DFT results

TiIr3Zn2 (Cmmm); DFT (r2SCAN); average Bader volume per Ti atom 8.2 Å³; average Bader volume per Ir atom 18.5 Å³; average Bader volume per Zn atom 9.8 Å³
TbRhSi3 (I4mm), p-type conduction; hybrid DFT (HSE06); thermopower at 900 K for a doping level of 1e+18 cm⁻³ 4 μV/K; thermopower at 900 K for a doping level of 1e+19 cm⁻³ 4 μV/K; thermopower at 900 K for a doping level of 1e+20 cm⁻³ 4 μV/K; thermopower at 900 K for a doping level of 1e+21 cm⁻³ 3 μV/K
C12H9ClMnN8 (P-1); r2SCAN+rVV10; shear modulus μ 4.1 GPa; Young's modulus 11.0 GPa; ν 0.34; density 1.73 g cm⁻³; incompressibility K 9.3 GPa; elastic anisotropy (universal index) 4.7
Co3GaAl2 (P4/mmm); DFT (r2SCAN); free-carrier plasma frequency 3.77 eV; rms electron group velocity at EF 5.58 ×10⁵ m/s; bulk resistivity × electron mean free path 21.7 ×10⁻¹⁶ Ω m²; plasma frequency along the direction where it is lowest 3.39 eV; ħω_p (max) 3.94 eV; figure of merit ρλ along the optimal transport axis 19.9 ×10⁻¹⁶ Ω m²